Simulation summary

compound, symmetry, method, a-axis thermal pressure coefficient at 300 K [MPa/K], temperature derivative of thermal pressure in the b direction at 300 K [MPa/K], thermal pressure coefficient along the c axis at 300 K [MPa/K]
Fe5SiB2, "I4/mcm, No. 140", r2SCAN, 5.1, 5.1, 4.2